Simulation summary

PdCo2InSb (No. 156) | MACE-MPA-0 (machine-learned potential) | unit cell volume: 82.49 Å³ | number of formula units Z: 1 | volume per atom: 16.50 Å³
VCr3Al2 (No. 99) | r2SCAN | unit cell volume (Z = 1): 81.90 Å³ | volume per atom: 13.65 Å³
reedmergnerite (NaSi3BO8) | revPBE+D3 | unit cell volume: 296.7 Å³ | number of atoms in the cell: 26 | volume per atom: 11.41 Å³
TaGe2 (P6222) | r2SCAN | unit cell volume: 144.3 Å³ | number of formula units Z: 3
ordered In0.75Al0.25P0.75As0.25 (No. 38) | PBEsol | unit cell volume (16 atoms): 394.6 Å³
SrLa(BO3)2 (No. 15) | r2SCAN | unit cell volume (40 atoms): 551.6 Å³
LiCuZrTe3 (No. 62) | r2SCAN | unit cell volume: 645.4 Å³ | number of atoms in the cell: 24
Ti3Cr5 (No. 229) | PET-OMat-S (machine-learned potential) | unit cell volume (Z = 2): 216.2 Å³ | volume per atom: 13.51 Å³
AuCuBrI (No. 156) | PET-OMat-S (machine-learned potential) | unit cell volume (4 atoms): 115.5 Å³
Sr5Ca2 (C2/c) | PET-OMAD-S (machine-learned potential) | unit cell volume (28 atoms): 1359 Å³
Zr2PtSe3STe2 (No. 8) | PET-OMat-S+D3(BJ) (machine-learned potential) | unit cell volume (18 atoms): 430.9 Å³
ideal beta-cristobalite GeO2 (Fd-3m) | PET-OMat-S+D3(BJ) (machine-learned potential) | unit cell volume (Z = 8): 506.3 Å³
La2TiO5 (P21/m) | r2SCAN | unit cell volume (Z = 2): 246.9 Å³
GeS2 (No. 147) | r²SCAN+D4 | unit cell volume (63 atoms): 1295 Å³
MoN (No. 187) | PBEsol | unit cell volume (20 atoms): 197.4 Å³
GaIn5N6 (No. 156) | PET-MAD-S 1.6 (machine-learned potential) | unit cell volume (12 atoms): 178.3 Å³ | volume per atom: 14.86 Å³
HgGaSbTe (R3m) | r2SCAN | unit cell volume (hexagonal axes, Z = 3): 383.0 Å³ | volume per atom: 31.92 Å³
AlAs | HSE06 | unit cell volume (8 atoms): 183.7 Å³
SnVS3Se (No. 156) | HSE06+D3(BJ) | unit cell volume (Z = 1): 116.5 Å³ | volume per atom: 19.42 Å³
Sc2TeSe3 (P1) | r²SCAN+SOC | unit cell volume: 314.9 Å³ | number of formula units Z: 2 | volume per atom: 26.24 Å³
Ga3AlAs2Bi2 (P3m1) | PET-MAD-S 1.6 (machine-learned potential) | unit cell volume: 218.5 Å³ | number of formula units Z: 1 | volume per atom: 27.32 Å³
SrFePu2N4 (No. 63) | r2SCAN | unit cell volume: 476.5 Å³ | number of atoms in the cell: 32
NaSbO3 (No. 167) | r2SCAN | unit cell volume (hexagonal axes, 30 atoms): 342.9 Å³ | volume per atom: 11.43 Å³
CaLaPd2Sb2 (No. 164) | PBEsol+U | unit cell volume (Z = 1): 143.9 Å³
Al | PBE | unit cell volume (4 atoms): 65.91 Å³
La2Pd4Zn3Hg (C222) | MACE-MPA-0 (machine-learned potential) | unit cell volume: 411.1 Å³ | number of atoms in the cell: 20
ordered Ba0.5Ca0.5SnO3 (No. 225) | PBEsol | unit cell volume (40 atoms): 541.9 Å³
YbAg2Si2 (No. 139) | PET-OMat-S (machine-learned potential) | unit cell volume: 182.5 Å³ | number of formula units Z: 2
InGa2P3 (No. 36) | PBE | unit cell volume: 541.0 Å³ | number of atoms in the cell: 24
anatase-type ZrO2 | vdW-DF-C09 | unit cell volume: 171.8 Å³ | number of formula units Z: 4
ordered YSc2.5In0.5N4 (No. 65) | PET-OMat-S (machine-learned potential) | unit cell volume (32 atoms): 402.3 Å³ | volume per atom: 12.57 Å³
Zn2SnPbSb4 (I-4) | optPBE-vdW | unit cell volume (16 atoms): 543.2 Å³ | volume per atom: 33.95 Å³